Simulation summary

hybrid DFT (HSE06) predicts that Cs2SnF6 in P-3m1 has a V/N of 20.2 Å³/atom.
DFT (PBEsol) predicts that PrBiSe3 in Cmcm has a V/N of 27.0 Å³/atom.